DFT results

RbNaZrF6 (P312) / DFT-LDA / lowest zone-centre optic mode frequency (negative when imaginary) 40.13 cm^-1
Ca2Ba2Sb2Se (#139) / r²SCAN+rVV10 / formation energy from the elements -1.52 eV atom⁻¹
K2HgSnTe4 (I-42m) / r²SCAN+rVV10 / energy separation between the two highest valence bands 0.04 eV
ordered BaZr0.25Ti0.75O3 (#166), hole transport / HSE06 + SOC / thermopower S with 1e+18 carriers/cm³ at 900 K 793 μV/K / thermopower S with 1e+19 carriers/cm³ at 900 K 594 μV/K / thermopower S with 1e+20 carriers/cm³ at 900 K 397 μV/K / thermopower S with 1e+21 carriers/cm³ at 900 K 208 μV/K